Computed values

crystal & space group & system & method & remark & result \\
\hline
Ti6Ir7Al16 & Fm-3m, No. 225 & - & r2SCAN & - & computed VBM–CBM gap 0.00 eV \\
AgCuO2 & C2/m, No. 12 & - & r2SCAN+SOC & The undoped crystal's own electrons and holes change the coefficient by 10 μV/K or more up to 10²⁰ per cm³ at 300 K, up to 10²¹ at 600 K and up to 10²¹ at 900 K, and the second set's often at heavier doping and lower temperature too. Those values, of which some even have their sign reversed, hang on the overlap, and on giving electrons and holes the same relaxation time. r2SCAN can close a real gap. HSE06 gives these bands a gap of 0.83 eV & σ/τ (undoped, best-conducting axis, 300 K) 16 ×10¹⁸ per Ω m s; σ/τ (undoped, best-conducting axis, 600 K) 40 ×10¹⁸ per Ω m s; σ/τ (undoped, best-conducting axis, 900 K) 68 ×10¹⁸ per Ω m s; undoped σ/τ along the second-best conducting axis at 300 K 9.8 ×10¹⁸ per Ω m s; undoped σ/τ along the second-best conducting axis at 600 K 21 ×10¹⁸ per Ω m s; undoped σ/τ along the second-best conducting axis at 900 K 33 ×10¹⁸ per Ω m s \\
La4NiPt3 & Pmm2, No. 25 & - & r2SCAN & - & mean Bader basin volume V_Bader of La 22.4 Å3; mean Bader basin volume V_Bader of Ni 22.5 Å3; mean Bader basin volume V_Bader of Pt 28.7 Å3 \\
Cs3PtH5 & P4/mbm, No. 127 & free holes & HSE06+SOC & - & thermoelectric power (TEP) at 600 K with doping of 1e+18 per cubic centimetre 544 uV/K; thermoelectric power (TEP) at 600 K with doping of 1e+19 per cubic centimetre 348 uV/K; thermoelectric power (TEP) at 600 K with doping of 1e+20 per cubic centimetre 168 uV/K \\
BeGeAsP & Cc & holes & r2SCAN+SOC & The undoped crystal's own electrons and holes change the coefficient by 10 μV/K or more up to 10¹⁸ per cm³ at 900 K, and the second set's often at heavier doping and lower temperature too. Those values hang on the gap, and on giving electrons and holes the same relaxation time. r2SCAN usually makes a gap too narrow. HSE06 gives these bands a gap of 1.33 eV & maximum S²σ/τ at 300 K for abs(S) ≥ 100 μV/K 7.9 ×10¹⁰ W/(m K² s); maximum S²σ/τ at 600 K for abs(S) ≥ 100 μV/K 33 ×10¹⁰ W/(m K² s) \\
Zr5W2 & R-3m, No. 166 & - & r2SCAN & doubtful: the cells may differ in a second way, such as a distortion that only some of them made, so their differences needn't come from the stated change & elastic constant C33 213.5 GPa; elastic constant C44 30.56 GPa \\
CsRbPdBr4 & Pmmm, No. 47 & - & r2SCAN+rVV10 & - & Cs 5p orbital occupancy per atom 6.0; DOS-weighted average of E − E_VBM over occupied Cs 5p states -6.92 eV; Rb 4p orbital occupancy per atom 6.0; DOS-weighted average of E − E_VBM over occupied Rb 4p states -9.49 eV; Pd 4d orbital occupancy per atom 8.9; DOS-weighted average of E − E_VBM over occupied Pd 4d states -1.40 eV \\
FePdS2 & P-6m2 & - & LDA & doubtful & atomic volume 14.2 Å^3/atom \\
C15H10F3NO2 & P2_1, No. 4 & - & r2SCAN+rVV10 & - & splitting of the top two valence bands 0.09 eV \\
VPd5Te & P4/mmm, No. 123 & - & a learned potential, on a structure that the potential relaxed and DFT didn't & - & MLIP-relaxed volume (no DFT relaxation) 16.43 Å^3/atom; MLFF formation energy E_form of the MLFF-optimised structure without DFT re-optimisation -0.272 eV atom⁻¹; MLP-predicted formation energy with respect to competing phases for a structure relaxed by the MLP only, without DFT 70 meV atom⁻¹ \\
K2CdZn2O4 & C2/m, No. 12 & - & r2SCAN & - & ⟨q_Bader⟩(K) 0.84 e; ⟨q_Bader⟩(Cd) 1.16 e; ⟨q_Bader⟩(Zn) 1.18 e; ⟨q_Bader⟩(O) -1.30 e \\
Ag3BiS3 & P21/c & - & r2SCAN & - & atomic volume 22.4 Å^3/atom \\